Crystal, Space group, System, Functional, Remark, Result, lab value
SrSi(AsO4)2, C2/m, -, r²SCAN, -, EFG V_zz (As) -7.11 ×10²¹ V/m²; electric field gradient asymmetry η at the arsenic nucleus 0.00; unsigned quadrupole coupling constant (QCC) of As 53.5 MHz; frequency of the uppermost As NQR line 26.7 MHz, -
Ta2Ge, I4/mcm, -, BEEF-vdW, -, computed bandgap energy 0.00 eV, "Ta2Ge (phase not stated): band gap 0 eV (a metal, no gap)"
lutetium (10-10)/tetragonal barium titanate (100) stack, -, -, r²SCAN+rVV10, this method failed a lab check: work of separation, W_sep 2.81 J m-2, -
ZnScSe, P4/nmm, -, r²SCAN, -, "minimum principal-axis plasma energy ħω_p,min 4.28 eV; intermediate-to-maximum principal plasma frequency ratio 1; solar absorptivity of a planar surface 44 %; visible light transmittance of a film 10 nm thick 55 %; plasmonic figure of merit −ε′/ε″ at 633 nm 0.16; reflectance R at λ = 633 nm 39 %", -
SnTmRbBr6, P312, -, r²SCAN+rVV10, -, formation energy -1.66 eV atom⁻¹, -
AlHf2Si2, Immm, "ε_biax = +1.6% in the (010) plane, all other strains zero", GGA-PBEsol, -, lowest ω_opt(Γ) (< 0 if imaginary) 87.36 cm-1, -
PaTa3O10, Fddd, -, r²SCAN, -, average partial charge on protactinium by Bader partitioning 3.01 e; average partial charge on tantalum by Bader partitioning 3.09 e; average partial charge on oxygen by Bader partitioning -1.23 e, -
(1 0 0)-oriented rocksalt CaTe surface, -, CaTe termination above CaTe, r²SCAN+rVV10, -, specific surface energy 0.46 J m-2, -
C10H10F6ClN2P, C2/m, sheared by +4.5% between the [100] and [010] axes, DD-RSH-CAM, doubtful: the differences between the cells may be largely numerical noise or rounding, computed bandgap energy 7.62 eV, -
SnZr6Mg, P-6m2, -, r²SCAN, -, formation energy -0.19 eV atom⁻¹, -
Fe2Rh3Si, P4/mmm, "double counting: fixed, bands: r2scan, kelvin: 600", r²SCAN+DMFT at 600 K with a fixed double counting, -, share of the density of states projected onto magnetic ions at the poorer gap edge in dynamical mean-field theory (0 if there is no gap or a wide band sets it) 0.00 %; DMFT average long-lived local moment per Fe atom 2.70 Bohr magnetons, -
Ga3NiLa4, Pmm2, -, r²SCAN, -, formation energy -0.56 eV atom⁻¹, -